Calculated properties

[r2SCAN+U] quadruple perovskite SrCu₃Ti₄O₁₂: antiferromagnetic transition temperature = 13 K, mean-field estimate of the ordering temperature = 16 K, Curie-Weiss temperature θ_CW = -6.6 K, magnon energy bandwidth = 14 meV, maximum spin-wave velocity = 3.5 km s⁻¹
[r2SCAN+rVV10] Ga2SnTe in I-42d: bulk modulus B = 47 GPa
[HSE06] La₂AuZnSi₂ in P6̄m2: lowest optical phonon frequency at Γ (imaginary shown as negative) = 65.66 cm^-1
[Boltzmann equation in the hybrid HSE06] CuRhSnS₄ in P4₁22, temperature: 300: average lattice thermal conductivity at 300 K (HSE06) = 6.02 W/(m K), lowest principal lattice thermal conductivity (LTC) at 300 K from an HSE06 phonon BTE calculation = 5.91 W/(m K), lattice thermal conductivity anisotropy ratio κ_max/κ_min at 300 K (BTE, HSE06) = 1.06, HSE06 average phonon linewidth-to-frequency ratio at 300 K = 1.2 %, relative coherence contribution to the lattice thermal conductivity at 300 K (BTE, HSE06) = 3.38 %
[r2SCAN] Sc₄Mn₂Zn₃C₃ in C2/c: principal component of the electric field gradient at the manganese site = 2.01 ×10²¹ V/m², Mn quadrupolar asymmetry parameter η_Q = 0.82, Mn quadrupolar coupling magnitude = 16.0 MHz, highest zero-field quadrupole resonance frequency of the Mn nuclei = 4.37 MHz
[r2SCAN] Hf₂Zn₃Ga₃ in Pmmm: reflectivity at 450 nm = 57 %, reflectivity at 550 nm = 56 %, reflectivity at 633 nm = 51 %, reflectivity at 650 nm = 50 %
[r2SCAN] EuCuSn₂ in Cmcm (remark: metallic, and in good metals electrons carry most of the heat): κ_e at 300 K (Wiedemann–Franz, PBEsol) = 17 W/(m K), ratio of bulk modulus to shear modulus = 1.92, longitudinal wave velocity = 3.63 km s⁻¹, transverse acoustic velocity = 2.01 km s⁻¹, average speed of sound = 2.24 km s⁻¹, Debye temperature = 230 K, theoretical minimum κ_L = 0.51 W/(m K)
[r2SCAN] Y2PdPt3Al4 in P-4m2: bulk modulus B = 131 GPa
[r2SCAN] MgCo₂Ga₃ in Cmcm: net magnetization = 0.00 Bohr magnetons per atom
[PBEsol] CoPd4Ga5 in P4/mmm, on the lattice of CoPd4Al5: net magnetization = 0.07 Bohr magnetons per atom
[r2SCAN+rVV10] C12H14ClNO2S in P-1: energy above the convex hull = 219 meV/atom, cohesive energy = 4.71 eV per atom, ρ_calc = 1.46 g cm⁻³
[r2SCAN] TiRh₂Pt₅ in Pbam: L* (CIELAB colour) = 88, redness (a*) = 0.00, color parameter b* = 0.00, chroma (C*_ab) = 0.00
[HSE06] Ag₂IrCl₂F₄ in P1̄: calculated VBM–CBM gap = 1.68 eV
[r2SCAN] CeN in Fm3̄m, (111) facet, a half-occupied layer of Ce termination above N: directionally averaged tensile surface stress = -0.5 N/m
[r2SCAN with HSE06 band edges] wurtzite-stannite Cu₂HgSiS₄, point defect Ni(Cu), defect formation energy minimized over growth conditions: charge-state +1 formation energy (E_F at the VB maximum) = -0.21 eV, charge-state 0 formation energy (E_F at the VB maximum) = 0.65 eV, charge-state -1 formation energy (E_F at the VB maximum) = 2.25 eV
[r2SCAN] Al₉Sb₈N in P1: shear modulus G = 33 GPa, Young modulus = 83 GPa
[r2SCAN] ScZrAu in Cmcm: ρ_calc = 8.84 g cm⁻³
[HSE06] MgSc₂O₄ in Fd3̄m: calculated direct gap E_g^dir = 5.73 eV, calculated E_g (with SOC) = 5.72 eV
[r2SCAN+rVV10] LiBr(110) [Fm3̄m]/SnO₂(100) [P4₂/mnm], lattice match 3: separation work = 0.617 J/m², shortest interatomic distance across the interface = 1.85 Å, interface dipole barrier = -0.313 eV
[r2SCAN] Ru2FeSn in Fm-3m, (111) surface, ending in half a plane of Fe over Ru: displacement of surface iron atoms away from the middle of the slab = -0.27 Å
[r2SCAN] Y2Ni2Au in P4/mbm: real part ε_1 of the complex permittivity for 633 nm light = -5.2, imaginary part of the dielectric function at 633 nm = 19
[r2SCAN] Ca₂LaPt₉ in R3̄m: ρλ along the worst axis = 27.3 ×10⁻¹⁶ Ω m²
[r2SCAN] Sc2RhAu6 in C2/m: plasma frequency ω_p = 3.99 eV, root mean square (RMS) electron velocity on the Fermi surface = 5.77 ×10⁵ m/s, ρ_0λ product = 19.6 ×10⁻¹⁶ Ω m², minimum plasma frequency = 3.71 eV, largest intraband plasma frequency = 4.27 eV, resistivity scaling figure of merit ρλ for the best axis = 18.0 ×10⁻¹⁶ Ω m²
[r2SCAN] YScMg₁₄ in P4/mmm: mean net atomic charge of Y from Bader analysis = 0.84 e, mean net atomic charge of Sc from Bader analysis = 0.86 e, mean net atomic charge of Mg from Bader analysis = -0.12 e
[r2SCAN] SrZnOS in Cmc2₁: maximum longitudinal piezoelectric stress coefficient = 0.42 C/m², longitudinal d_max = 6.8 pC/N, max. shear d coefficient = 14.2 pC/N, magnitude of the piezoelectric charge constant under hydrostatic pressure = 3.0 pC/N, max. longitudinal piezo voltage constant g = 79.3 mV m/N, largest squared thickness coupling factor = 2.2 %
[r2SCAN] KLaSn2O6 in Imm2: hole eff. mass (directional harmonic avg.) = 1.670 mₑ
[r2SCAN] Ca₂GaGeN in P2₁/m: mean net atomic charge of Ca from Bader analysis = 1.44 e, mean net atomic charge of Ga from Bader analysis = 0.30 e, mean net atomic charge of Ge from Bader analysis = -1.34 e, mean net atomic charge of N from Bader analysis = -1.84 e
[r2SCAN] YIrSi in P4/nmm: DOS(E_F) (with SOC) = 0.39 per eV per atom, atomization energy per atom with SOC = 6.10 eV per atom
[PBEsol] CaNiAgSi2 in I-4m2, on the lattice of CaNiCuSi2: lowest optical phonon frequency at Γ (imaginary shown as negative) = 128.3 cm^-1
[r2SCAN+rVV10 with HSE06 band edges] AlN(112̄0) [P6₃mc]/Ba₄As₂O(001) [I4/mmm]: barrier height for holes going from AlN to Ba₄As₂O = -2.67 eV, barrier height for electrons going from Ba₄As₂O to AlN = 1.84 eV
[r2SCAN] In2Ta3Cl9 in C2/m: E_form = -1.38 eV per atom
[r2SCAN] Ca3RhO6 in R-3, at 600 K: 50% thermal conductivity accumulation frequency at 100 nm grain size = 72 cm^-1, 90% thermal conductivity accumulation frequency at 100 nm grain size = 203 cm^-1